Computed values

MgBr2 [P-3m1], (0001) surface, ending in Br over Mg by r2SCAN+rVV10 -> theoretical band gap energy at the crystal face 5.12 eV
AuGeTe₄ [C2/m] by r2SCAN+rVV10 -> ρλ along the worst axis 19.1 ×10⁻¹⁶ Ω m²
Ba₄GeN₄ [P1̄] by r2SCAN meta-GGA -> shear modulus μ 20.2 GPa, Young's modulus E 54.1 GPa, Poisson's coefficient ν 0.34, theoretical density 6.01 g/cm³, bulk modulus under hydrostatic loading 55.1 GPa, AU 1.2
ZnPd2PtO6 [Cmmm] by r2SCAN+SOC (remark: The undoped crystal's own electrons and holes change the coefficient by 10 μV/K or more up to 10²⁰ per cm³ at 300 K, up to 10²¹ at 600 K and up to 10²¹ at 900 K, and the second set's often at heavier doping and lower temperature too. Those values hang on the overlap, and on giving electrons and holes the same relaxation time. r2SCAN can close a real gap) -> undoped conductivity σ along lattice vector c divided by scattering time τ at 300 K 8.4 ×10¹⁸ per Ω m s, undoped conductivity σ along lattice vector c divided by scattering time τ at 600 K 30 ×10¹⁸ per Ω m s, undoped conductivity σ along lattice vector c divided by scattering time τ at 900 K 57 ×10¹⁸ per Ω m s
CsRhSe2 [R3m] by r2SCAN meta-GGA -> atomic volume 25.7 Å3/atom
LiAlTe₂ [P3̄m1] by LDA (VWN) -> directionally averaged hole effective mass (harmonic mean) 0.344 m_0
CsTa(AsO₄)₂ [C2/m] by r2SCAN shifted to the HSE06 gap -> energy at which direct absorption first reaches 1 per micrometre 5.10 eV, theoretical absorption onset relative to the band gap 0.19 eV, energy at which direct absorption first reaches 10 per micrometre 5.83 eV, absorption coefficient at 589 nm from direct transitions 0.00 per μm, η_max of an ideal 0.5 μm thick solar cell (direct transitions only) 0.0 %
Cs₂MgH₄ [I4/mmm] by r2SCAN meta-GGA (remark: without LO-TO splitting) -> highest Γ-point phonon frequency 1051 cm^-1